DFT results

Calculations on a Ga self-interstitial (Ga_i) in gallium orthovanadate [No. 63] with HSE06 (remark: further charges may be stable) yield a (2+/3+) level relative to the valence band maximum of 1.16 eV, a (2+/3+) level's depth below the conduction band minimum of 3.61 eV, a (+/2+) level relative to the valence band maximum of 2.85 eV, a (+/2+) level's depth below the conduction band minimum of 1.91 eV, a (0/+) level relative to the valence band maximum of 3.87 eV and a (0/+) level's depth below the conduction band minimum of 0.90 eV.
Calculations on Ba2Ag2NpS5 [No. 12] with r2SCAN+rVV10 yield a site-projected magnetic moment of Np of 2.98 μ_B.
Calculations on C26H22N2O10S2 [No. 2] with r2SCAN+rVV10 yield an electron DOS effective mass of 12 m_e, a N_C (300 K) of 1e+21 per cm³, an energy separation between the two lowest conduction bands of 1.12 eV, a hole effective mass of 6.9 m_e, a density of states effective mass of holes of 5.9 m_e and an effective density of states at the valence band edge at 300 K of 3.6e+20 per cm³.
With r2SCAN+U, we obtain for GdCrTeO6 [No. 163] a paramagnetic Curie–Weiss temperature of -7.8 K.